DFT-HSE06 gives ordered Cd0.8Mg0.2Se0.1S0.1Te0.8 (P1) (at 1.5 GPa) a calculated smallest direct gap of 1.798 eV.
r2SCAN+rVV10 gives I41/amd Mo2N(001) on P-421m BaSe3(100) (remark: this method failed a lab check: work of separation) a work of separation of 2.45 J/m².
DFT-r2SCAN predicts that Ca2TeO5 (C2/c) has a mean phonon frequency (Ca) of 221 cm-1, a mean phonon frequency (Te) of 258 cm-1 and a mean phonon frequency (O) of 437 cm-1.
DFT-r2SCAN gives Sc3O4 (Cmcm) a resistivity at 300 K of a square wire 8 nm wide in r2SCAN of 39.4 μΩ cm.
r2SCAN+U gives Ni4SiO6 (Pmma) a bulk modulus of 187 GPa.
PBEsol+D3(BJ) gives a (010)-oriented RbCaBrI2 surface (P21/m) (9.2 Å film) (remark: doubtful: it includes the strain energy of another functional's geometry) a surface energy of 0.3 J/m2.
PBEsol+SOC gives SnS (P-6m2) a density of states within about 0.2 eV of the Fermi level of 0.272 states/eV per atom.
DFT-r2SCAN predicts that HfZr3N4 (Pm-3m) has a density of 8.85 g/cm³, an energy above competing phases of 40 meV/atom, a cohesive energy of 7.25 eV/atom and a states at Fermi level of 0.32 per eV per atom.
r2SCAN+U, scaled to measurement predicts that afwillite (Ca3Si2O6(OH)2·2H2O) has an energy of Mn²⁺'s emission from r2SCAN+U of 2.16 eV.
rVV10 predicts that LuAt3 (Cmcm) has a calculated band gap of 1.5 eV.
r2SCAN+rVV10 gives GeS2 (Ibam) an electron density of states mass of 0.64 m_e, an effective density of conduction states at 300 K of 1.3e+19 per cm³, a distance to the next conduction band of 1.76 eV, a hole mass of 2.2 m_e, a hole density of states mass of 3.3 m_e and an effective density of valence states at 300 K of 1.5e+20 per cm³.
DFT-r2SCAN gives CaV4O10 (Aem2) an energy above hull of 43 meV/atom, a cohesive energy of 5.98 eV/atom and a density of 3.48 g/cm³.
MACE-MPA-0 (machine-learned potential) gives MgGeZn2SO3 (Pmm2) a volume of 17 Å³/atom.
r2SCAN+rVV10 gives La6Rh2IrTe3 (C2/m) a reflectance (450 nm) of 46 %, a reflectance (550 nm) of 40 %, a reflectance (633 nm) of 36 % and a reflectance (650 nm) of 33 %.
r2SCAN+rVV10 with HSE06 band edges predicts that N on S's site in Cu2CdSnTe2S2 (Fmm2) has a transition level above valence band (0/-1) of 0.03 eV and a transition level below conduction band (0/-1) of 0.53 eV.
DFT-r2SCAN predicts that the (11-20) surface of Gd3ScO6 (R-3) (ending in half a plane of Gd over O) has a surface energy of 1.7 J/m2.